Simulation summary

* Os2Ti2Cu3O12 [Pn-3, no. 201]: r²SCAN+U cell volume 400.1 Å³, number of formula units Z 2